Within HSE06+BSE, cubic copper(I) tetracyanoborate in P-43m (+2% biaxial strain in the (110) plane) is found to have a binding energy of the lowest zero-momentum exciton of 1.601 eV, a first bright exciton energy E_X of 3.308 eV and an index of refraction n at a wavelength of 589 nm accounting for electron-hole attraction of 1.917.
a Mg (0001) (P6_3/mmc)/BeO (10-10) (P6_3mc) stack, coincidence cell 3 was studied in r2SCAN+rVV10 (remark: this method failed a lab check: work of separation), where its interfacial work of separation equals 0.550 J/m2.
LiAc2PtO6 in P21/c was studied in r2SCAN, where its avg. Bader vol. (Li) equals 2.8 Å^3, its avg. Bader vol. (Pt) equals 11.1 Å^3, its avg. Bader vol. (Ac) equals 20.1 Å^3 and its avg. Bader vol. (O) equals 12.2 Å^3.
Within r2SCAN, a (1 0 0)-oriented surface of monoclinic Zn2Sn2AsP3 in C2 (top layer half a layer of P, then ZnSn) is found to have an out-of-plane displacement of outer phosphorus atoms (positive away from the slab centre) of 0.02 Å.
Sr2NBr (10-14) (R-3m) with a NdZn (111) (Pm-3m) overlayer was studied in r2SCAN+rVV10 with HSE06 band edges (remark: this method failed a lab check: a barrier's change between two metals on one substrate; 4f levels left out), where its barrier height Φ_Bn equals 0.648 eV and its barrier height Φ_Bp equals 2.23 eV.
La2Ni3PtSi4 in P-4m2 was studied in r2SCAN, where its mean imaginary part of the interband dielectric function from 800 to 2500 nm equals 27.
tetragonal Nb2WZn in P4/mmm was studied in r2SCAN, where its Nb-site V_zz equals 0.74 ×10²¹ V/m², its (V_xx − V_yy)/V_zz at the Nb site equals 0.00, its Nb quadrupolar coupling magnitude equals 5.75 MHz, its frequency of the uppermost Nb NQR line equals 0.959 MHz, its W-site V_zz equals 4.78 ×10²¹ V/m² and its (V_xx − V_yy)/V_zz at the W site equals 0.00.
Within r2SCAN, monoclinic Mn3Fe9NiPt2 in Cm (remark: doubtful) is found to have a mean atomic volume of 13 Å^3/atom.
Within r2SCAN+rVV10 with the gap of HSE06, with independent particles, Na3Se4 in P1 (gap: HSE06, wavelength: 193, period: 100, width: 30, height: 200) is found to have a film refractive index at 193 nm of 2.19 and an extinction coefficient k of the film at 193 nm of 1.12.
rhombohedral MgTi2Pd4Zn in R-3m was studied in r2SCAN, where its Fermi-level DOS projected onto Ti 3d orbitals (per eV per Ti atom) equals 1.54, its Fermi-level DOS projected onto Pd 4d orbitals (per eV per Pd atom) equals 0.30 and its Fermi-level DOS projected onto Zn 3d orbitals (per eV per Zn atom) equals 0.007.
Within r2SCAN+U, triclinic CrV(P2O7)2 in P1 is found to have a B/G ratio of 1.59, a longitudinal wave speed c_L of 6.69 km/s, a sound velocity v_T (shear mode) of 3.91 km/s, a mean acoustic wave velocity of 4.34 km/s, a Debye temperature T_D of 555 K and a minimum lattice thermal conductivity of 1.5 W/m-K.
TiB on InAlAs2(001) was studied in r2SCAN with HSE06 band edges (remark: this method failed its lab check), where its barrier height Φ_Bn equals 0.78 eV and its barrier height Φ_Bp equals 0.58 eV.
Within r2SCAN+rVV10, C17H20AlNS in P-1 is found to have a formation energy of -0.1 eV/atom.
Within r2SCAN, monoclinic Sr2Ni2Ge2N in C2/m is found to have a C46 of 10.3 GPa.
orthorhombic TiNi5 in Cmmm (-3% uniaxial strain along [001], other dimensions held) was studied in r2SCAN, where its lowest zone-centre optic mode frequency (negative when imaginary) equals 182.2 cm-1.
chalcopyrite ZnGeAs2 in I-42d was studied in r2SCAN + SOC (remark: The undoped crystal's own electrons and holes change the coefficient by 10 μV/K or more up to 10¹⁹ per cm³ at 900 K, and the second set's often at heavier doping and lower temperature too. Those values hang on the gap, and on giving electrons and holes the same relaxation time. r2SCAN usually makes a gap too narrow. HSE06 gives these bands a gap of 0.96 eV), where its intrinsic Seebeck coefficient along the a axis at 300 K equals -691 uV/K, its intrinsic Seebeck coefficient along the a axis at 600 K equals -338 uV/K, its intrinsic Seebeck coefficient along the a axis at 900 K equals -234 uV/K, its Seebeck coefficient S_c of the undoped material at 300 K equals -636 uV/K, its Seebeck coefficient S_c of the undoped material at 600 K equals -333 uV/K and its Seebeck coefficient S_c of the undoped material at 900 K equals -227 uV/K.
tetragonal ScW in P4/nmm (on the lattice of TiW) was studied in r2SCAN, where its ⟨d_NN⟩ equals 2.691 Å and its mean bond length between the Sc site and its 14 nearest neighbours equals 3.001 Å.
Mg3P2 (110) (Ia-3) with a TiSi (001) (Pnma) overlayer was studied in r2SCAN+rVV10 with HSE06 band edges (remark: this method failed a lab check: a barrier's change between two metals on one substrate), where its barrier height Φ_Bn equals 0.45 eV and its barrier height Φ_Bp equals 1.78 eV.
rhombohedral Cm6WO12 in R-3 was studied in r2SCAN, where its spacing between the uppermost valence band and the next one of like spin equals 0.00 eV.
Mo4N3 in C2/m was studied in r2SCAN, where its bulk modulus equals 332 GPa.
ScPdGa in Pnma was studied in r2SCAN, where its temperature coefficient of resistance (TCR) at 300 K equals 0.35 % per K, its electrical resistivity at 77 K equals 8.2 μΩ cm, its lowest 8 nm nanowire resistivity among the three axes at 300 K equals 43 μΩ cm, its 300 K current-weighted mean free path of conduction electrons equals 4.0 nm, its transport relaxation time τ_tr (Drude model, 300 K) equals 5.8 fs and its κ_e (Wiedemann–Franz, 300 K) equals 19 W/m-K.
In2NpBr4Cl2 in C2/m was studied in r2SCAN+rVV10, where its magnetization equals 0.12 T.
Within r2SCAN + SOC, conduction electrons in trigonal Sr3Se2S in P-3m1 is found to have a thermopower at 300 K for a doping level of 1e+18 cm⁻³ of -493 uV/K, a thermopower at 300 K for a doping level of 1e+19 cm⁻³ of -298 uV/K, a thermopower at 300 K for a doping level of 1e+20 cm⁻³ of -123 uV/K and a thermopower at 300 K for a doping level of 1e+21 cm⁻³ of -31 uV/K.
Within HSE06, monoclinic CrSn(PO4)2 in P2_1/m is found to have a calculated minimum vertical gap between the valence and conduction bands of 1.83 eV and a calculated band gap with SOC of 1.83 eV.